Computed values

## orthorhombic NiRuZnGe [Pmmm]
r2SCAN results
reflectivity for light of wavelength 450 nm: 48 %
reflectivity for light of wavelength 550 nm: 53 %
reflectivity for light of wavelength 633 nm: 56 %
reflectivity for light of wavelength 650 nm: 56 %

## triclinic Sr2La4Al3Ti2WO18 [P-1]
HSE06 results
theoretical Eg^dir: 1.28 eV
calculated density: 6.61 g cm⁻³
energy above the convex hull of competing phases: 64 meV atom⁻¹

## Ni2RhPtSi2 [P4mm]
r2SCAN results
remark: metallic, and in good metals electrons carry most of the heat
Pugh ratio (K/G): 2.87
speed of longitudinal sound waves: 5.71 km s⁻¹
transverse sound velocity: 2.79 km s⁻¹
average sound velocity: 3.13 km s⁻¹
Debye characteristic temperature: 404 K
minimum lattice thermal conductivity κ_min: 1.2 W/(m·K)

## hexagonal Y2Ir7B3 [P6/mmm]
r2SCAN results
unscreened Drude ħω_p: 2.92 eV
lowest plasmon energy ħω_pl: 18.05 eV
total solar absorptance of an opaque surface: 43 %
visible light transmittance of a 10 nm film: 20 %
width of the hyperbolic region: 0.00 eV
⟨ε2^inter⟩ (800–2500 nm): 39

## monoclinic SbSeO [C2], 2D sheet, 2-layer slab
MACE-MPA-0+D3(BJ) (machine-learned potential) results
remark: doubtful
cleavage energy Ecl: 0.61 J/m2

## monoclinic Ni3IrZn [P21/c]
r2SCAN results
total magnetic moment per atom: 0.38 μB per atom

## CuSnSb [F-43m], (110) surface, 9.1 Å film
PET-MAD-S 1.6 (machine-learned potential) results
specific surface energy: 0.42 J/m2

## monoclinic LiSH·H2O [C2/m]
r2SCAN results
r²SCAN energy gap without spin-orbit interaction: 4.79 eV

## tetragonal CaScBi [I4/mmm], element: H
r2SCAN results
average binding energy of interstitial H: 0.81 eV
volumetric strain ΔV/V0 due to filling with H: -2.0 %
hydrogen uptake in atoms per formula unit: 0.5

## orthorhombic Ba2Al3Ge [Pmm2]
r2SCAN results
elastic constant C11: 99.3 GPa
elastic constant C12: 17.4 GPa
elastic constant C13: 25.1 GPa
elastic constant C22: 72.7 GPa
elastic constant C23: 15.9 GPa
elastic constant C33: 106 GPa

## tetragonal BaMg2Bi2 [I4/mmm]
r²SCAN+rVV10 results
E_hull: 21 meV atom⁻¹
cohesive energy per atom: 2.96 eV per atom
calculated density: 6.26 g cm⁻³
spin-orbit-corrected formation energy per atom: -0.744 eV per atom
experimental value: BaMg2Bi2 (Al2CaSi2 type, P-3m1): density 5.95 g/cm³ (X-ray density)

## InGaP (50% In)–In0.125Al0.5Ga0.375As0.625P0.375 heterointerface, pseudomorphic on GaAs(001)
HSE06 + spin-orbit coupling results
ΔEc (In0.125Al0.5Ga0.375As0.625P0.375 relative to In0.5Ga0.5P): 0.0740 eV
ΔEv (In0.5Ga0.5P relative to In0.125Al0.5Ga0.375As0.625P0.375): -0.0578 eV
theoretical band gap of In0.5Ga0.5P: 1.94 eV
theoretical band gap of In0.125Al0.5Ga0.375As0.625P0.375: 1.96 eV

## amorphous Se57S30Ge13
r²SCAN with HSE06's shift results
remark: a learned potential made the glass; this method failed a lab check: Tauc gap, between like materials
theoretical Tauc optical gap: 1.869 eV

## hexagonal Ba3Sr3As2P4 [P-62m]
r²SCAN+rVV10 results
average Bader volume of Ba: 29.8 Å^3
average Bader volume of Sr: 21.0 Å^3
average Bader volume of As: 40.0 Å^3
average Bader volume of P: 36.1 Å^3

## monoclinic Na2VCl5 [C2/m]
r²SCAN+U+rVV10 results
vanadium 3d occupation number per atom: 3.3
DOS-weighted average of E − E_VBM over occupied V 3d states: -1.85 eV
chlorine 3p occupation number per atom: 5.6
DOS-weighted average of E − E_VBM over occupied Cl 3p states: -2.11 eV

## Ag2MnF6 [P42/mnm]
r²SCAN+U results
silver 4d occupation number per atom: 9.9
DOS-weighted average of E − E_VBM over occupied Ag 4d states: -0.78 eV
manganese 3d occupation number per atom: 4.6
DOS-weighted average of E − E_VBM over occupied Mn 3d states: -5.03 eV
fluorine 2p occupation number per atom: 5.6
DOS-weighted average of E − E_VBM over occupied F 2p states: -4.16 eV

## diamond cubic silicon [Fd-3m], copper–indium defect pair (Cu(i)–In(Si))
r2SCAN results
binding energy Eb (energy released on pairing) for (In(Si)–Cu(i))^0 from In(Si)^-1 + Cu(i)^+1: 0.53 eV

## TiNbFe4Sn2 [P4/mmm], double counting: fixed, bands: r2scan, kelvin: 600
r²SCAN+DMFT at 600 K with a fixed double counting results
percentage of magnetic-ion-derived states at the poorer edge of the DMFT gap Eg, reported as 0 if Eg is zero or set by a wide band: 0.00 %

## MgIn2O4 [P4122], (210) surface, ending in half a plane of Mg2O4 over MgIn3O4, from the bulk band edges
HSE06 results
surface ionization potential (IP): 7.45 eV

## MgPt7Sb2P2 [C2/m], Sn substituting for Sb, 1 in 8
PBEsol results
electronic DOS in a window of about ±0.4 eV centered on the Fermi energy: 0.392 states/eV per atom

## cubic Sr2ZnMoO6 [Fm-3m], hole-type charge carriers
HSE06 + spin-orbit coupling results
maximum power factor per unit relaxation time (PF/τ) at 300 K: 70 ×10¹⁰ W/(m K² s)
maximum power factor per unit relaxation time (PF/τ) at 600 K: 120 ×10¹⁰ W/(m K² s)
maximum power factor per unit relaxation time (PF/τ) at 900 K: 150 ×10¹⁰ W/(m K² s)

## hexagonal WMoTe2Se2 [P-6m2], carriers: holes
PBEsol, with HSE06's band energies results
full-matrix-element hole mobility along the axis where it is largest: 42 cm²/Vs
in-plane hole mobility (basal plane): 42 cm²/Vs
c-axis hole mobility (tetragonal, trigonal or hexagonal crystal): 7 cm²/Vs
hole weighted mobility μw (mobility × DOS mass^(3/2)): 170 cm²/Vs
momentum scattering time of holes: 18 fs
magnitude of the Seebeck coefficient at a hole concentration of 10¹⁸ cm⁻³ in that model: 610 μV/K

## crystalline W on amorphous HfSiO4 with 4.5 O/nm² between them
r²SCAN with HSE06 band edges results
remark: a learned potential made the glass; doubtful
p-type Schottky barrier: 3.994 eV

## C3H10BF4N [P21/m]
r²SCAN+rVV10 results
Pugh ratio (K/G): 1.96
speed of longitudinal sound waves: 4.24 km s⁻¹
transverse sound velocity: 2.33 km s⁻¹
average sound velocity: 2.60 km s⁻¹
Debye characteristic temperature: 383 K
minimum lattice thermal conductivity κ_min: 1.2 W/(m·K)

## tetragonal Ti2CuGa [P4/mmm]
r2SCAN results
Vzz at the Ti nucleus: -2.21 ×10²¹ V/m²
quadrupole asymmetry parameter for titanium: 0.52
magnitude of the Ti quadrupole coupling constant: 13.2 MHz
highest pure quadrupole resonance frequency of titanium: 2.75 MHz
Vzz at the Cu nucleus: -4.09 ×10²¹ V/m²
quadrupole asymmetry parameter for copper: 0.00

## I-42d CuAlS2 (101) grown on Cm ScAl3N4 (010) [wurtzite (11-20)]
r²SCAN+rVV10 results
work of separation (WoS): 1.35 J/m2
shortest distance across the interface: 1.85 angstrom
interface dipole Δ: 1.71 eV

## orthorhombic Sr2PtP3 [Fmmm]
r2SCAN results
L*: 70
CIE a*: -3
CIE 1976 b* coordinate: 3
metric chroma C*ab: 4

## Al2CTe [Pna21], (011) surface
r2SCAN results
specific surface energy: 1.05 J/m2

## cubic CaF2 (calcium fluoride) [Fm-3m], hydrogen–lanthanum defect pair (H(i)–La(Ca))
PBE0 results
remark: La_Ca–H_i(+2) is lower with its parts further apart
(0/+2) CTL above the VBM: 5.30 eV

## orthorhombic Ba3AuAl4 [Pmmn]
r2SCAN results
shortest Au–Al bond length: 2.66 angstrom
shortest Ba–Au bond length: 3.26 angstrom

## triclinic Nb3S5 [P1]
HSE06 + spin-orbit coupling results
lowest principal conductivity over scattering time at 300 K without doping: 1.9 ×10¹⁸ per Ω m s
lowest principal conductivity over scattering time at 600 K without doping: 3.4 ×10¹⁸ per Ω m s
lowest principal conductivity over scattering time at 900 K without doping: 5.2 ×10¹⁸ per Ω m s

## tetragonal AuAlTe2 [I-42d], temperature: 300
PBEsol results
κ_lat,c (300 K, BTE, PBEsol): 0.55 W/(m·K)